At the DFT (r2SCAN) level, Sc4AgZn3 (R-3m) shows a total magnetic moment of 0.00 μB/formula unit.

According to DFT-PBEsol, GdInAl₂ (P4/mmm) (remark: another spin order may be lower) has a magnetic moment of 6.95 μB per formula unit.